DFT results

1. CoO in F4̄3m, ↑↑↓↓ spin order: HSE06 net magnetization 0.0 μB per atom
2. Sc2TiCo5Si2 in P4/mbm: r2SCAN net magnetization 0.3 μB per atom
3. ScHf₂Ta₃C₆ in C2/m: r2SCAN net magnetization 0.0 μB per atom
4. SrCrSi₄O₁₀ in P4/ncc: r2SCAN+U net magnetization 0.0 μB per atom
5. CrCo₅Al₆ in Cmmm: r2SCAN net magnetization 0.3 μB per atom
6. BiNiO₃ in P1̄: r2SCAN+U net magnetization 0.0 μB per atom
7. BaNi₂F₆ in P3̄1m: r2SCAN+U net magnetization 0.4 μB per atom
8. TlLa2AlTa2O10 in C2/c: r2SCAN net magnetization 0.0 μB per atom
9. ScPd6Bi in P4/mmm: r2SCAN net magnetization 0.0 μB per atom
10. WCl₃ in P1: r2SCAN+U+rVV10 net magnetization 0.0 μB per atom
11. double perovskite Ba₂MnWO₆ in Fm3̄m: PBEsol (remark: not the ground state) net magnetization 0.5 μB per atom
12. ScWP₂ in P1̄: r2SCAN+rVV10 net magnetization 0.0 μB per atom
13. KCaP₃O₉ in P6̄c2: r2SCAN net magnetization 0.0 μB per atom
14. LiFe3O4 in P-1: r2SCAN+U net magnetization 0.0 μB per atom
15. Ag3CrCl2F6 in C2/m: r2SCAN+U net magnetization 0.1 μB per atom
16. V₂Ru₅AlB₂ in P4/mbm: r2SCAN net magnetization 0.0 μB per atom